InAsSe3 (C2/m), Mg on In's site by r2SCAN+rVV10 with HSE06 band edges (remark: further charges may be stable) => zero-phonon line (ZPL) for electron capture at q = 0 0.58 eV, reorganisation energy λ for electron capture by a centre of charge 0 0.47 eV, average phonon energy for electron capture in charge state 0 20 meV, lower bound on the HR factor for electron capture at charge 0 23.7, classical energy barrier to non-radiative electron capture by the defect in charge state 0 0.01 eV
AlInMgTe4 (I-4, No. 82), F atom occupying a Te lattice site by r2SCAN+rVV10 with HSE06 band edges (remark: further charges may be stable) => zero-phonon line (ZPL) for electron capture at q = +1 1.12 eV, classical energy barrier to non-radiative electron capture by the defect in charge state +1 0.01 eV
NO3PSr2 (Pnma, No. 62), C atom occupying a N lattice site by r2SCAN with HSE06 band edges => zero-phonon line (ZPL) for electron capture at q = 0 2.97 eV, reorganisation energy λ for electron capture by a centre of charge 0 1.02 eV, average phonon energy for electron capture in charge state 0 71 meV, lower bound on the HR factor for electron capture at charge 0 14.3, free-to-bound emission peak (radiative electron capture, initial q = 0) 1.95 eV
zinc blende BN, Cu interstitial by r2SCAN with HSE06 band edges => ZPL energy for hole capture by the 0 charge state 4.57 eV, lattice reorganization energy λ (h⁺ capture, initial q = 0) 1.22 eV, ⟨ħω⟩ (h⁺ capture, initial q = 0) 94 meV, classical hole capture barrier from the configuration coordinate diagram (initial charge 0) 2.31 eV, emission maximum assuming radiative hole capture by a center of charge 0 3.35 eV, emission linewidth at 300 K for hole capture by the 0 charge state 0.82 eV
B6Ba2MgO12 (R-3, No. 148), Ba vacancy by r2SCAN with HSE06 band edges => zero-phonon line (ZPL) for electron capture at q = -1 4.71 eV, reorganisation energy λ for electron capture by a centre of charge -1 1.30 eV, average phonon energy for electron capture in charge state -1 115 meV, classical energy barrier to non-radiative electron capture by the defect in charge state -1 2.22 eV, free-to-bound emission peak (radiative electron capture, initial q = -1) 3.41 eV, PL FWHM (300 K, electron capture, initial charge -1) 0.92 eV
As2O6Pb (P-31m, No. 162), Tl atom occupying a Pb lattice site by r2SCAN with HSE06 band edges => zero-phonon line (ZPL) for electron capture at q = 0 2.42 eV, reorganisation energy λ for electron capture by a centre of charge 0 0.68 eV, average phonon energy for electron capture in charge state 0 66 meV, lower bound on the HR factor for electron capture at charge 0 10.3, classical energy barrier to non-radiative electron capture by the defect in charge state 0 1.11 eV, free-to-bound emission peak (radiative electron capture, initial q = 0) 1.74 eV
SiS2 (P21/c), F on S's site, site 4e at 0.25 0.14 0.49 by r2SCAN+rVV10 with HSE06 band edges => ZPL energy for hole capture by the 0 charge state 2.12 eV, lattice reorganization energy λ (h⁺ capture, initial q = 0) 1.07 eV, ⟨ħω⟩ (h⁺ capture, initial q = 0) 32 meV, Huang–Rhys factor (lower bound) for hole capture in the 0 charge state 32.9, classical hole capture barrier from the configuration coordinate diagram (initial charge 0) 0.26 eV, emission maximum assuming radiative hole capture by a center of charge 0 1.05 eV
In2TeSe4 (I4/m), Se on In's site by r2SCAN+rVV10 with HSE06 band edges (remark: further charges may be stable) => zero-phonon line (ZPL) for electron capture at q = 0 1.26 eV, reorganisation energy λ for electron capture by a centre of charge 0 0.34 eV, average phonon energy for electron capture in charge state 0 13 meV, lower bound on the HR factor for electron capture at charge 0 25.7, classical energy barrier to non-radiative electron capture by the defect in charge state 0 0.61 eV, free-to-bound emission peak (radiative electron capture, initial q = 0) 0.91 eV
Al3GaP4 (P-43m, No. 215), P-on-Ga antisite defect by DD-RSH-CAM => ZPL energy for hole capture by the +1 charge state 1.36 eV, lattice reorganization energy λ (h⁺ capture, initial q = +1) 0.25 eV, ⟨ħω⟩ (h⁺ capture, initial q = +1) 42 meV, Huang–Rhys factor (lower bound) for hole capture in the +1 charge state 5.9, classical hole capture barrier from the configuration coordinate diagram (initial charge +1) 1.22 eV, emission maximum assuming radiative hole capture by a center of charge +1 1.11 eV
HgS2Zn (Cm, No. 8), S-on-Hg antisite defect, 2a (0, 0, 0) by r2SCAN with HSE06 band edges (remark: further charges may be stable) => zero-phonon line (ZPL) for electron capture at q = +1 0.82 eV, reorganisation energy λ for electron capture by a centre of charge +1 0.31 eV, average phonon energy for electron capture in charge state +1 29 meV, classical energy barrier to non-radiative electron capture by the defect in charge state +1 0.21 eV, free-to-bound emission peak (radiative electron capture, initial q = +1) 0.51 eV, PL FWHM (300 K, electron capture, initial charge +1) 0.31 eV
C2CaO6Zn (R-3, No. 148), interstitial O by r2SCAN with HSE06 band edges => zero-phonon line (ZPL) for electron capture at q = -1 3.41 eV, reorganisation energy λ for electron capture by a centre of charge -1 2.10 eV, average phonon energy for electron capture in charge state -1 89 meV, classical energy barrier to non-radiative electron capture by the defect in charge state -1 0.20 eV, PL FWHM (300 K, electron capture, initial charge -1) 1.05 eV
argutite (GeO2), Mn atom occupying a Ge lattice site by r2SCAN with HSE06 band edges => ZPL energy for hole capture by the -1 charge state 3.20 eV, lattice reorganization energy λ (h⁺ capture, initial q = -1) 0.97 eV, ⟨ħω⟩ (h⁺ capture, initial q = -1) 88 meV, Huang–Rhys factor (lower bound) for hole capture in the -1 charge state 11.0, emission maximum assuming radiative hole capture by a center of charge -1 2.23 eV